DFT results

Ag₅Ga₂Al₄ intermetallic (#12) | r2SCAN meta-GGA | hull distance: 109 meV atom⁻¹ | cohesive energy: 3.06 eV/atom | DOS(EF): 0.30 per eV per atom | bare electronic specific heat coefficient γ: 7.7 mJ/(mol K²) | D_calc: 6.56 g/cm3